Simulation summary

| Crystal | Symmetry | Method | Unit-cell volume (Z = 2) [Å³] |
|---|---|---|---|
| KSnBr₂F | #4 | r2SCAN meta-GGA | 316.6 |